First-principles data

rhombohedral DySm3Li4Te8 [R-3m] by r2SCAN+rVV10 -> unit cell volume (hexagonal axes, 48 atoms) 1397 Å³